Simulation summary

When RhHfTe4 (P2/m, #10) is calculated with r2SCAN+rVV10, the E_form is -0.63 eV/atom.
When BaPdGa4 (Pmma, #51) is calculated with DFT-r2SCAN, the E_form is -0.49 eV/atom.
We ran DFT-r2SCAN on HfRhAu2 (Pmmn, #59) and found that its E_form is -0.62 eV/atom.
We ran revTPSS on Th2Se5 (Pbcn) and found that its E_form is -1.65 eV/atom.